DFT results

| Formula | Symmetry | Case | Functional | Remark | Result |
|---|---|---|---|---|---|
| orthoenstatite MgSiO3 | - | Mg vacancy, 8c site at fractional coordinates (0.14, 0.12, 0.51), growth optimized for forming this defect | r2SCAN with HSE06 band edges | - | formation energy at the VBM for charge state +2 4.23 eV; formation energy at the VBM for charge state 0 4.68 eV; formation energy at the VBM for charge state -1 5.24 eV; formation energy at the VBM for charge state -2 8.16 eV |
| wolframite-type GaTaO4 | P2/c | interstitial Ga, in the growth that favours it most | r2SCAN with HSE06 band edges | further charges may be stable | formation energy at the VBM for charge state +3 -8.09 eV; formation energy at the VBM for charge state +2 -3.90 eV |
| ilmenite-type ZnGeO3 | R-3 | Ge on Zn's site, in the growth that favours it most | r2SCAN with HSE06 band edges | - | formation energy at the VBM for charge state +2 -5.23 eV; formation energy at the VBM for charge state 0 2.22 eV |
| Y2(CN2)3 | R-3c | substitutional P on the N site, at the chemical potentials of the host's decomposition phases | r2SCAN with HSE06 band edges | further charges may be stable | formation energy at the VBM for charge state +4 0.19 eV; formation energy at the VBM for charge state +3 0.95 eV; formation energy at the VBM for charge state +2 0.83 eV; formation energy at the VBM for charge state +1 1.96 eV; formation energy at the VBM for charge state 0 3.20 eV; formation energy at the VBM for charge state -1 7.81 eV |
| CdZn7Se8 | F-43m | Li on Cd's site, in the growth that favours it most | r2SCAN with HSE06 band edges | - | formation energy at the VBM for charge state +1 1.05 eV; formation energy at the VBM for charge state 0 0.89 eV; formation energy at the VBM for charge state -1 1.01 eV |
| CaFe2O4-type SrY2O4 | - | Sr-on-Y antisite defect, 4c site at fractional coordinates (0.08, 0.25, 0.39), growth optimized for forming this defect | r2SCAN with HSE06 band edges | further charges may be stable | formation energy at the VBM for charge state +1 1.41 eV; formation energy at the VBM for charge state 0 1.35 eV; formation energy at the VBM for charge state -1 2.39 eV |
| Li3BS3 | Pnma | Cl on S's site, site 8d at 0.08 0.59 0.24, in the growth that favours it most | r2SCAN with HSE06 band edges | - | formation energy at the VBM for charge state +1 -0.35 eV; formation energy at the VBM for charge state 0 2.56 eV; formation energy at the VBM for charge state -1 5.83 eV |
| AgMnO4 | P2_1/c | substitutional Cd on the Ag site, at the chemical potentials of the host's decomposition phases | r2SCAN with HSE06 band edges | further charges may be stable | formation energy at the VBM for charge state 0 1.05 eV |
| ZnAl2S4 | Fd-3m | S-on-Zn antisite defect, in the growth environment that most promotes this defect | r2SCAN with HSE06 band edges | - | formation energy at the VBM for charge state +2 0.34 eV; formation energy at the VBM for charge state +1 1.00 eV; formation energy at the VBM for charge state 0 1.88 eV; formation energy at the VBM for charge state -1 3.97 eV; formation energy at the VBM for charge state -2 6.53 eV |
| Ca2PdO4 | Pbam | substitutional Nd on the Ca site, at the chemical potentials of the host's decomposition phases | r2SCAN with HSE06 band edges | further charges may be stable | formation energy at the VBM for charge state +1 -0.97 eV; formation energy at the VBM for charge state 0 0.73 eV |
| IrP2 | P2_1/c | substitutional Si on the P site, 4e site at (0.34, 0.62, 0.13), most favorable growth conditions for the defect | r2SCAN with HSE06 band edges | - | formation energy at the VBM for charge state 0 1.15 eV; formation energy at the VBM for charge state -1 1.16 eV |
| TlCd(NO2)3 | R3 | Cd vacancy, in equilibrium with the phases into which the crystal would decompose | r2SCAN with HSE06 band edges | further charges may be stable | formation energy at the VBM for charge state -1 3.48 eV; formation energy at the VBM for charge state -2 5.50 eV |
| SrB2S4 | P2_1/c | substitutional Si on the B site, 4e site at (0.47, 0.58, 0.57), most favorable growth conditions for the defect | r2SCAN with HSE06 band edges | - | formation energy at the VBM for charge state +1 -0.77 eV; formation energy at the VBM for charge state 0 2.10 eV; formation energy at the VBM for charge state -1 4.22 eV |
| MgAs2 | I4_122 | substitutional O on the As site, in the growth environment that most promotes this defect | r2SCAN with HSE06 band edges | - | formation energy at the VBM for charge state +1 3.27 eV; formation energy at the VBM for charge state 0 3.71 eV; formation energy at the VBM for charge state -1 4.42 eV |
| LiCuO | I4/mmm | substitutional Zn on the Cu site, in the growth environment that most promotes this defect | r2SCAN with HSE06 band edges | - | formation energy at the VBM for charge state +1 0.52 eV; formation energy at the VBM for charge state 0 2.11 eV; formation energy at the VBM for charge state -1 4.08 eV |
| Zn2SiO4-III | - | Zn vacancy, in the growth environment that most promotes this defect | r2SCAN with HSE06 band edges | - | formation energy at the VBM for charge state +2 4.83 eV; formation energy at the VBM for charge state -1 5.88 eV; formation energy at the VBM for charge state -2 8.24 eV |
| Na2PbI4 | Cmmm | interstitial I, in the growth that favours it most | r2SCAN+rVV10 with HSE06 band edges | - | formation energy at the VBM for charge state +1 1.43 eV; formation energy at the VBM for charge state 0 2.71 eV; formation energy at the VBM for charge state -1 4.89 eV |
| AgAuF4 | I4/mcm | O on F's site, in the growth that favours it most | r2SCAN with HSE06 band edges | - | formation energy at the VBM for charge state -1 3.41 eV |
| bismuthinite (Bi2S3) | - | Bi-on-S antisite defect, 4c site at fractional coordinates (0.21, 0.25, 0.31), growth optimized for forming this defect | r2SCAN+rVV10 with HSE06 band edges | further charges may be stable | formation energy at the VBM for charge state +3 -2.21 eV; formation energy at the VBM for charge state +2 -1.01 eV; formation energy at the VBM for charge state +1 -0.03 eV; formation energy at the VBM for charge state 0 1.40 eV; formation energy at the VBM for charge state -1 2.58 eV |
| Ba2MgC6O6N6 | R-3 | N-on-O antisite defect, at the chemical potentials of the host's decomposition phases | r2SCAN with HSE06 band edges | - | formation energy at the VBM for charge state 0 1.67 eV; formation energy at the VBM for charge state -1 4.48 eV |
| KSnO(PO4) | Pna21 | Ba on K's site, site 4a at 0.13 0.78 0.26, in the growth that favours it most | r2SCAN with HSE06 band edges | further charges may be stable | formation energy at the VBM for charge state +1 -2.79 eV; formation energy at the VBM for charge state -1 6.65 eV |
| Sc2GeTe4 | C2/m | interstitial Sc, in the growth environment that most promotes this defect | r2SCAN+rVV10 with HSE06 band edges | further charges may be stable | formation energy at the VBM for charge state +3 0.16 eV; formation energy at the VBM for charge state +2 0.67 eV |
| Cu3Ga3Te4Se2 | C2 | substitutional N on the Se site, 4c site at fractional coordinates (0.16, 0.75, 0.66), growth optimized for forming this defect | r2SCAN+rVV10 with HSE06 band edges | - | formation energy at the VBM for charge state 0 2.41 eV; formation energy at the VBM for charge state -1 2.44 eV |
| ZnGa2Se4 | P-42m | substitutional Mg on the Ga site, in the growth environment that most promotes this defect | r2SCAN with HSE06 band edges | further charges may be stable | formation energy at the VBM for charge state 0 1.03 eV; formation energy at the VBM for charge state -1 1.53 eV |
| La2W2O9 | P-1 | interstitial O, in the growth that favours it most | r2SCAN with HSE06 band edges | - | formation energy at the VBM for charge state -2 6.57 eV |
| chalcopyrite CuInSe2 | - | In-on-Se antisite defect, in the growth environment that most promotes this defect | r2SCAN with HSE06 band edges | - | formation energy at the VBM for charge state +1 1.38 eV; formation energy at the VBM for charge state 0 2.13 eV |
| CsNaTe | P4/nmm | Na-on-Cs antisite defect, in the growth environment that most promotes this defect | r2SCAN+rVV10 with HSE06 band edges | - | formation energy at the VBM for charge state +2 1.09 eV; formation energy at the VBM for charge state +1 0.31 eV; formation energy at the VBM for charge state 0 0.53 eV; formation energy at the VBM for charge state -1 3.62 eV; formation energy at the VBM for charge state -2 7.12 eV |
| ordered Mg0.75Zn0.25O | P-43m | substitutional Al on the Mg site, in the growth environment that most promotes this defect | r2SCAN with HSE06 band edges | further charges may be stable | formation energy at the VBM for charge state +1 -3.32 eV; formation energy at the VBM for charge state 0 1.01 eV |
| Sr2ScGaO5 | Ima2 | substitutional Mg on the Ga site, in the growth environment that most promotes this defect | r2SCAN with HSE06 band edges | further charges may be stable | formation energy at the VBM for charge state +1 1.88 eV; formation energy at the VBM for charge state -1 1.83 eV |
| brannerite-type ZnV2O6 | C2/m | interstitial V, in the growth that favours it most | r2SCAN with HSE06 band edges | further charges may be stable | formation energy at the VBM for charge state +4 -6.77 eV; formation energy at the VBM for charge state +3 -4.83 eV; formation energy at the VBM for charge state +2 -2.80 eV |
| ordered ZnTe0.5Se0.5 | Cm | substitutional Ni on the Zn site, 2a (0.24, 0, 0.75), allowed μ_i giving the lowest defect ΔH_f | r2SCAN+rVV10 with HSE06 band edges | - | formation energy at the VBM for charge state +1 0.91 eV; formation energy at the VBM for charge state 0 0.76 eV; formation energy at the VBM for charge state -1 1.97 eV; formation energy at the VBM for charge state -2 4.33 eV |
| Cu2BeSiS4 | I-42m | Cu-on-Be antisite defect, in the growth environment that most promotes this defect | r2SCAN with HSE06 band edges | further charges may be stable | formation energy at the VBM for charge state -1 0.83 eV; formation energy at the VBM for charge state -2 3.75 eV |